Computed values

## AgInGa₄Te₈ [C2], at 300 K
r²SCAN+rVV10 results
frequency below which phonons contribute 50% of κ_L in 100 nm grains: 30 cm⁻¹
frequency below which phonons contribute 90% of κ_L in 100 nm grains: 65 cm⁻¹

## Ga₂Te₅ [I4/m], +1.2% biaxial strain in the (001) plane
DFT (r2SCAN) results
energy difference ΔE with respect to the unstrained lattice: 0.788 meV/atom
average of the two in-plane principal stresses (tension taken as positive): 0.386 GPa

## Sc₂In₃ [Fdd2]
DFT (r2SCAN) results
elastic stiffness C11: 132 GPa
elastic stiffness C12: 34.5 GPa
elastic stiffness C13: 46.7 GPa
elastic stiffness C22: 133 GPa
elastic stiffness C23: 45.2 GPa
elastic stiffness C33: 114 GPa

## Li₂ScAsSe₄ [P2/m]
DFT (r2SCAN) results
energy above the hull (EAH): 40 meV/atom
E_coh: 3.72 eV/atom
mass per unit volume: 4.52 g cm⁻³

## Ca3LaNi2 [C2/m]
r²SCAN+rVV10 results
theoretical monolayer energy gap: 0.00 eV

## K₂Ag₂NpSe₄ [C2/m]
r²SCAN+rVV10 results
electron effective mass for density of states calculations: 6.9 m0
effective density of states in the conduction band at 300 K: 4.6e+20 per cm³
separation between the lowest conduction band and the next one of the same spin: 0.00 eV
hole effective mass m_p*: 1.1 m0
m*_DOS,h: 2.1 m0
valence-band effective DOS at 300 K: 7.7e+19 per cm³

## Ca₂Pt₂In₃ [C2/m]
DFT (r2SCAN) results
incompressibility: 77 GPa

## Ba₃SrY₈Cu₄O₂₀ [Pm]
r²SCAN+U results
avg. Bader charge (Ba): 1.54 e
avg. Bader charge (Sr): 1.62 e
avg. Bader charge (Y): 2.19 e
avg. Bader charge (Cu): 1.07 e
avg. Bader charge (O): -1.40 e

## FeClF [P42/mmc]
r²SCAN+U results
formation energy per atom: -1.89 eV/atom

## CrFCl₂ [Immm]
hybrid DFT (HSE06) results
remark: doubtful: the k-points may have missed a band edge, or a crossing of bands
electron effective mass: 1.12 m0

## Ti₂Co₂Zn [P4/mbm]
DFT (r2SCAN) results
Neel temperature: 179 K
molecular-field ordering temperature: 214 K
magnon bandwidth: 370 meV
spin-wave velocity along the fastest direction: 90 km s⁻¹

## NiAsTe [P2₁/c]
DFT (r2SCAN) results
total DOS at the Fermi energy calculated with SOC: 0.57 per eV per atom

## hcp Cd, -2.25% uniaxial strain along [11-20]
rSCAN results
remark: doubtful
average v_F: 14.12 10⁵ m/s
energy difference ΔE with respect to the unstrained lattice: 3.234 meV/atom

## TiPdZnAl [F-43m]
DFT (r2SCAN) results
volume-specific absorption cross-section σ_abs/V of a small sphere in H₂O (400–700 nm): 14 μm²/μm³
volume-specific absorption cross-section σ_abs/V of a small sphere in H₂O (700–1350 nm): 5.5 μm²/μm³

## Sc₂CoNiC [P4/mmm]
r²SCAN+SOC results
net spin magnetization: 0.20 T

## Ac₃NpO₆Cl₃ [P6₃/m]
r²SCAN shifted to the HSE06 gap results
refractive index perpendicular to the c axis at 589 nm: 2.04
refractive index for 589 nm light polarised parallel to the c-axis: 2.10

## spinel Y₂ZnSe₄, zinc antisite on the yttrium site
r²SCAN+rVV10 with HSE06 band edges results
number of unpaired electrons in the +1 charge state: 0.00
number of unpaired electrons in the 0 charge state: 1
number of unpaired electrons in the -1 charge state: 0.00

## AgCoPtO₄ [Imma], (001) facet, terminated by a half layer of Ag over 2 O
r²SCAN+U results
work function Φ: 5.18 eV

## Cs2SbCl6 [I41/amd]
r²SCAN+rVV10 results
modulus of rigidity: 7.8 GPa
Young's modulus of elasticity: 19.7 GPa
Poisson coefficient: 0.26
mass per unit volume: 3.63 g cm⁻³
bulk modulus (K): 13.8 GPa

## Ag₂TiF₇ [C2/c]
DFT (r2SCAN) results
theoretical band gap: 0.50 eV

## Ba₃Lu₄O₉ [R32], -2% biaxial strain in the (0001) plane
DFT-PBEsol results
ε_∞ (isotropic average): 4.469
directionally averaged long-wavelength refractive index: 2.114
birefringence (n_e − n_o): 0.069

## TiSnS4 [I-4]
PET-MAD-S 1.6+D3(BJ) (machine-learned potential) results
lowest optical phonon frequency at Γ (imaginary shown as negative): 92.09 cm⁻¹

## ScTi4Zn5 [P4/mmm]
DFT (r2SCAN) results
scandium electric field gradient (V_zz): -1.19 ×10²¹ V/m²
asymmetry parameter of the electric field gradient at Sc: 0.50
absolute value of the nuclear quadrupole coupling constant of scandium: 6.34 MHz
highest nuclear quadrupole resonance frequency of scandium: 1.32 MHz

## ordered Mg₀.₅Zn₂.₅Au₂ [C2/m]
DFT (r2SCAN) results
Drude plasma energy ħΩ_p: 7.53 eV
rms electron group velocity at E_F: 12.1 ×10⁵ m/s
resistivity–mean free path product (ρλ): 11.0 ×10⁻¹⁶ Ω m²
lowest free-carrier plasma energy: 7.12 eV
maximum plasma energy ħω_p: 8.27 eV
ρλ product along the best axis: 9.39 ×10⁻¹⁶ Ω m²

## Sr₃PtSb₂ [Pnma]
r²SCAN+rVV10 results
energy above the hull (EAH): 14 meV/atom
E_coh: 4.08 eV/atom
mass per unit volume: 6.19 g cm⁻³
formation enthalpy with spin-orbit coupling: -1.145 eV/atom

## LaZn₂AsN [Cmcm]
DFT (r2SCAN) results
Re(ε) at 633 nm: 3.8
imaginary part of the dielectric constant at a wavelength of 633 nm: 6.0

## L21 Cu₂ZnAl
DFT (r2SCAN) results
mean atomic volume: 12.6 A^3/atom

## CoRu5Sn6 [C2/m], +1.2% biaxial strain in the (001) plane
DFT-PBEsol results
d_max from Ru to its first coordination shell: 2.847 Å
strain along the (001) plane normal: -1.473 %

## Y₃Rh₇Ge₄ [C2/m]
DFT (r2SCAN) results
shortest Rh–Ge bond length: 2.45 Å
shortest Y–Ge bond length: 2.88 Å
shortest Y–Rh bond length: 2.92 Å

## CsNbMoO6 [P3]
r²SCAN shifted to the HSE06 gap results
refractive index perpendicular to the c axis at 589 nm: 2.10
refractive index for 589 nm light polarised parallel to the c-axis: 1.86

## Cd₂HgBe₂Se₅ [R3m], on the lattice of Cd2HgBe2S5
DFT (r2SCAN) results
lowest optical phonon frequency at Γ (imaginary shown as negative): -26.60 cm⁻¹

## ZrTi₅Ru₆ [Immm]
DFT (r2SCAN) results
ε_2 at 3 eV excluding the intraband (Drude) term: 27
ε_2 at 5 eV excluding the intraband (Drude) term: 15